Simulation summary

According to MACE-MPA-0 (machine-learned potential), HfSi5N8 in R-3m, no. 166 has a unit-cell volume (hexagonal axes, Z = 3) of 390.6 Å³. According to r2SCAN, A15 Ta3Sb has a unit cell volume of 146.3 Å³, a number of atoms in the cell of 8 and a volume per atom of 18.29 Å³.